First-principles data

Fe2Pt4Ni3 (space group C2/m) / PET-OMat-S (machine-learned potential) / volume of the conventional unit cell (18 atoms) 232.7 Å³